DFT results

1. indium gallium aluminum nitride In4GaAlN6 (#156): GFN1-xTB (tight binding) volume of the conventional unit cell 188.0 Å³, number of formula units Z 1, volume per atom 15.67 Å³
2. Fe3Cu intermetallic (#194): hybrid DFT (HSE06) volume of the conventional unit cell 102.4 Å³, number of formula units Z 2